We ran G₀W₀@HSE06 with spin-orbit coupling on monoclinic tin iridium telluride SnIrTe (P21/c) and found that its E_inv (G0W0, negative for inverted bands) is 1.22 eV and its G0W0 class margin is 1.22 eV.